First-principles data

Ti6Bi2N (space group P-3m1, no. 164) was studied in r²SCAN, where its Curie Weiss temperature equals -4.5 K.

Within r²SCAN, Ti2Nb5 (space group I4/mmm, no. 139) is found to have a Curie Weiss temperature of 142 K.

Na2Tl2MnO6 (space group C2/m, no. 12) was studied in r²SCAN, where its Curie Weiss temperature equals -161 K.

Rb3Gd(BO3)2 (space group P-3m1, no. 164) was studied in r²SCAN, where its Curie Weiss temperature equals -0.91 K.

Tl2CoBr4 (space group P2_1/m, no. 11) was studied in r2SCAN+U+rVV10, where its Curie Weiss temperature equals -9.4 K.

FeV2Se4 (space group Cm, no. 8) was studied in r²SCAN, where its Curie Weiss temperature equals -771 K.

double perovskite LiLa2OsO6 was studied in r²SCAN, where its Curie Weiss temperature equals -127 K. When LiLa2OsO6 (P21/c) is measured, the Curie-Weiss temperature is -154 K (double perovskite).

Within r2SCAN+U, Cd(VO)2(PO4)2 (space group Fdd2, no. 43) is found to have a Curie Weiss temperature of 6.1 K.

Within r2SCAN+rVV10, C16H20Gd2O20S2 (space group P-1, no. 2) is found to have a Curie Weiss temperature of 0.036 K.

Within r²SCAN, Fr2Mn3S4 (space group Ibam, no. 72) is found to have a Curie Weiss temperature of -1550 K.

RbSr2Cr2F11 (space group I4/mmm, no. 139) was studied in r2SCAN+U, where its Curie Weiss temperature equals -47 K.

Within r2SCAN+rVV10, PbRuF7 (space group P-1, no. 2) is found to have a Curie Weiss temperature of -13 K.